r2SCAN gives CuS$_{2}$ScSeSr [Cmcm, no. 63] a formation energy relative to the convex hull of 24 meV atom⁻¹, a cohesive energy E$_{c}$ of 4.81 eV per atom and a ρ$_{calc}$ of 4.41 g/cm^3.

r2SCAN+rVV10, against HSE06's band edges predicts that interstitial H in MoSeI [F-43m] has a donor ionization energy of 0.71 eV, an acceptor ionization energy ΔE$_{A}$ from the valence band edge of 1.07 eV, a deepest defect transition level, from the nearer of the VBM and CBM of 0.71 eV and a formation energy of interstitial H⁺ with the Fermi level at the valence band maximum of 1.11 eV.

r2SCAN+rVV10 gives the Ba$_{5}$Ta$_{4}$O$_{15}$(0001) (P-3m1)/calcium orthostannate (010) (Pbam) interface a work of separation W$_{sep}$ of 1.03 J m⁻², a minimum interfacial distance of 2.21 Å and a dipole-induced potential shift at the interface of -1.14 eV.

MACE-MPA-0 (machine-learned potential) predicts that O$_{2}$PSeTi$_{4}$ [P-6m2, no. 187] has a compression modulus of 200 GPa.

r2SCAN+rVV10 gives Ge$_{2}$La$_{5}$P$_{2}$ [Cmce, no. 64] an elastic constant C$_{11}$ of 126 GPa, an elastic constant C$_{12}$ of 37.4 GPa, an elastic constant C$_{13}$ of 41.4 GPa, an elastic constant C$_{22}$ of 126 GPa, an elastic constant C$_{23}$ of 37.6 GPa and an elastic constant C$_{33}$ of 121 GPa.

PBEsol, with HSE06's band energies gives In2Al3Sb5 [C2] (carriers: electrons) (remark: not converged) an electron mobility μ$_{e}$ along the most favorable axis, from full electron–phonon matrix elements of 2400 cm²/Vs, a weighted electron mobility μ(m*$_{DOS}$/m$_{e}$)^(3/2) of 290 cm²/Vs, an electron momentum relaxation time of 190 fs and a conduction-band density-of-states mass from the HSE06 band structure of 0.27 m_0.

r2SCAN gives Mg$_{4}$Zn$_{3}$ [P6/mmm, no. 191] an elastic constant C$_{11}$ of 119 GPa, an elastic constant C$_{12}$ of 40.1 GPa, an elastic constant C$_{13}$ of 27.1 GPa, an elastic constant C$_{33}$ of 85.3 GPa and an elastic constant C$_{44}$ of 21.3 GPa.

r2SCAN-L predicts that C$_{3}$InLuN$_{6}$ [R3c, no. 161] has a conduction-band effective mass of 0.94 m_0.